DFT results

LDA predicts that hcp Hf in P63/mmc has a unit cell volume (2 atoms) of 41.43 Å³.
HISS predicts that Ti3NbC3 in Cmcm, No. 63 has a unit cell volume of 318.6 Å³ and a number of atoms in the cell of 28.
PBE gives α′-Ag3In in Pm-3m a unit cell volume of 76.02 Å³, a number of formula units Z of 1 and a volume per atom of 19.01 Å³.
LDA predicts that RbNaBr2 in R-3m, No. 166 has a unit cell volume (hexagonal axes, 12 atoms) of 361.5 Å³ and a volume per atom of 30.13 Å³.
PET-MAD-S 1.6 (machine-learned potential) predicts that Na2CdSiSe4 in I-42m, No. 121 has a unit cell volume (Z = 2) of 447.6 Å³ and a volume per atom of 27.97 Å³.
HSE06 gives YScC in P2/m, No. 10 a unit cell volume of 121.9 Å³ and a number of formula units Z of 2.
PBEsol predicts that HfVAl2 in I4/mmm, No. 139 has a unit cell volume (Z = 2) of 128.8 Å³.
rev-vdW-DF2 predicts that Al2B2N3As in P-6m2 has a unit cell volume (Z = 1) of 125.9 Å³ and a volume per atom of 15.74 Å³.